{"compound": "monoclinic Lu4Al3GaC4", "space_group": "Cm", "method": "r²SCAN", "volume of the conventional unit cell [Å³]": 365.6, "number of formula units Z": 2}